First-principles data

tetragonal Li2BiNbO6 (P4/m, tetragonal)
functional: DFT-PBEsol
cell volume V: 120.3 Å³
number of atoms in the cell: 10

TaRu3Al2 (P4/mmm)
functional: PET-MAD-S 1.6 (machine-learned potential)
unit-cell volume (6 atoms): 85.22 Å³

tetragonal Li2BaZn2O4 (P4/m, tetragonal)
functional: DFT-r2SCAN
cell volume V: 217.6 Å³
number of formula units Z: 2

cubic Ba2TiSnO6 (Fm-3m, cubic)
functional: DFT-PBE
volume of the conventional unit cell (40 atoms): 563.0 Å³
volume per atom: 14.08 Å³

tetragonal PdCuZn2 (P4/mmm, tetragonal)
functional: DFT-r2SCAN
unit-cell volume: 52.92 Å³
number of formula units Z: 1

hexagonal Ba2Pt (P6_3/mmc, hexagonal)
functional: DFT-PBE
volume of the unit cell (6 atoms): 208.3 Å³

alpha-quartz germanium oxide (P3_121, trigonal)
functional: DFT (LDA)
volume of the unit cell (9 atoms): 116.3 Å³

MgSO3 (R-3)
functional: DFT-r2SCAN
cell volume (hexagonal axes): 1063 Å³
number of atoms in the cell: 90

orthorhombic PbSn3S4 (Cmmm, orthorhombic)
functional: optB88-vdW
unit cell volume (16 atoms): 418.0 Å³

SrCa(BH4)3F (C2221)
functional: DFT-r2SCAN
unit-cell volume: 724.3 Å³
number of formula units Z: 4

UAlSi (I41md)
functional: DFT-r2SCAN
conventional cell volume (Z = 4): 247.4 Å³

orthorhombic calcium dioxide (Immm, orthorhombic)
functional: optB88-vdW
unit cell volume: 77.79 Å³
number of atoms in the cell: 6

CsCl-type DyMg
functional: DFT-r2SCAN
conventional cell volume: 54.40 Å³
number of formula units Z: 1
volume per atom: 27.20 Å³

rhombohedral Ga3Al2Sb5 (R3m, rhombohedral)
functional: DFT-PBEsol
conventional cell volume (hexagonal axes): 864.1 Å³
number of formula units Z: 3

monoclinic TeSe3O12 (P2, monoclinic)
functional: DFT-PBEsol
unit-cell volume: 179.3 Å³
number of atoms in the cell: 16

orthorhombic NdVO3 (Pnma, orthorhombic)
functional: r²SCAN+U
cell volume V (Z = 4): 238.0 Å³